rock-salt NiO(100)/P-AuBr(001) junction
functional: r²SCAN+rVV10
work per unit area to separate the interface into two free surfaces: 0.419 J m-2
minimum interfacial distance: 3.02 Å
interface dipole potential: 0.177 eV

hexagonal Zr(0001)/hexagonal Y5Ge3(0001) junction
functional: r²SCAN+rVV10
work per unit area to separate the interface into two free surfaces: 2.76 J m-2
minimum interfacial distance: 2.88 Å
ΔΦ (film relative to the substrate): 0.707 eV

cubic La(111)/hexagonal ZnS(10-10) [4H polytype] junction
functional: r²SCAN+rVV10
remark: this method failed a lab check: work of separation
work per unit area to separate the interface into two free surfaces: 2.08 J m-2

R-3m B6As(10-11) on Immm RbO(001), fit 2
functional: r²SCAN+rVV10
work per unit area to separate the interface into two free surfaces: 0.446 J m-2
minimum interfacial distance: 3.46 Å
interface dipole potential: 3.65 eV

tetragonal Sr2Nb5O9(001)/monoclinic MoTe2(001) junction
functional: r²SCAN+rVV10
work per unit area to separate the interface into two free surfaces: 0.970 J m-2
minimum interfacial distance: 3.16 Å
ΔΦ (film relative to the substrate): -3.32 eV

hexagonal AlN(10-10)/chalcopyrite CuBS2(103) junction, fit 2
functional: r²SCAN+rVV10
work per unit area to separate the interface into two free surfaces: 1.40 J m-2
minimum interfacial distance: 1.92 Å
interface dipole potential: -0.162 eV

cubic InSb(110)/rhombohedral RbTbSe2(10-14) junction
functional: r²SCAN+rVV10
work per unit area to separate the interface into two free surfaces: 0.38 J m-2
minimum interfacial distance: 2.79 Å
interface dipole potential: 0.96 eV

MgCu2-type NdPt2(100)/scheelite-type SrZnF4(001) junction
functional: r²SCAN+rVV10
remark: this method failed a lab check: work of separation
work per unit area to separate the interface into two free surfaces: 1.78 J m-2

rhombohedral Y2C(10-14)/orthorhombic ZrGe2(010) junction
functional: r²SCAN+rVV10
work per unit area to separate the interface into two free surfaces: 2.82 J m-2
minimum interfacial distance: 2.27 Å
ΔΦ (film relative to the substrate): -0.792 eV

P-3m1 Ta2C(01-11) on Fm-3m SrS(100)
functional: r²SCAN+rVV10
remark: this method failed a lab check: work of separation
work per unit area to separate the interface into two free surfaces: 1.05 J m-2

Cr(110) bonded to Ta2O5(111)
functional: r²SCAN+rVV10
remark: this method failed a lab check: a work of adhesion's change between two substrates
reversible work per unit area to separate the interface into two free surfaces: 1.86 J m-2
Wad (capped at 2γ_metal): 1.86 J m-2
contact angle: 114 °

cubic BaNbO3(111)/hexagonal La(0001) junction
functional: r²SCAN+rVV10
work per unit area to separate the interface into two free surfaces: 2.34 J m-2
minimum interfacial distance: 2.56 Å
ΔΦ (film relative to the substrate): 0.768 eV

monoclinic As2Te3(001)/rhombohedral InGaZnO4(11-20) junction
functional: r²SCAN+rVV10
work per unit area to separate the interface into two free surfaces: 0.44 J m-2
minimum interfacial distance: 1.84 Å
interface dipole potential: -0.23 eV

P63/mmc Ti(0001) on Pnma ScAlO3(110)
functional: r²SCAN+rVV10
remark: this method failed a lab check: work of separation
work per unit area to separate the interface into two free surfaces: 2.94 J m-2

trigonal Ti2O(01-11)/cubic BAs(110) junction
functional: r²SCAN+rVV10
remark: this method failed a lab check: work of separation
work per unit area to separate the interface into two free surfaces: 2.80 J m-2

tetragonal Hf2Si(001)/orthorhombic PbBr2(100) junction
functional: r²SCAN+rVV10
remark: this method failed a lab check: work of separation
work per unit area to separate the interface into two free surfaces: 1.69 J m-2

Pb(111) bonded to PdCoO2(01−11)
functional: r²SCAN+rVV10
remark: this method failed its lab check
reversible work per unit area to separate the interface into two free surfaces: 1.65 J m-2
Wad (capped at 2γ_metal): 0.93 J m-2
contact angle: 0 °

trigonal Sb2Te(0001)/body-centered cubic W(111) junction, fit 2
functional: r²SCAN+rVV10
work per unit area to separate the interface into two free surfaces: 2.86 J m-2
minimum interfacial distance: 2.78 Å
ΔΦ (film relative to the substrate): 0.446 eV

tetragonal Sn(110)/monoclinic Nb2Se3(10-1) junction
functional: r²SCAN+rVV10
work per unit area to separate the interface into two free surfaces: 0.65 J m-2
minimum interfacial distance: 2.84 Å
ΔΦ (film relative to the substrate): -0.34 eV

fcc Ni(100)/cubic RuSi(100) junction
functional: r²SCAN+rVV10
remark: this method failed a lab check: work of separation
work per unit area to separate the interface into two free surfaces: 4.32 J m-2

Pnma Pt2Ge3(100) on Pm-3m PrCd(110)
functional: r²SCAN+rVV10
work per unit area to separate the interface into two free surfaces: 2.67 J m-2
minimum interfacial distance: 2.60 Å
ΔΦ (film relative to the substrate): 1.17 eV

Pm-3m Cu3Au(110) on I4/mmm CsAuCl3(112)
functional: r²SCAN+rVV10
remark: this method failed a lab check: work of separation
work per unit area to separate the interface into two free surfaces: 1.64 J m-2

tetragonal CsAgO(101)/anosovite-type Ta3N5(001) junction
functional: r²SCAN+rVV10
work per unit area to separate the interface into two free surfaces: 1.04 J m-2
minimum interfacial distance: 1.97 Å
interface dipole potential: -2.36 eV

cubic Ba2MgWO6(111)/rhombohedral Sb2Te3(0001) junction
functional: r²SCAN+rVV10
work per unit area to separate the interface into two free surfaces: 0.41 J m-2
minimum interfacial distance: 2.89 Å
interface dipole potential: -0.43 eV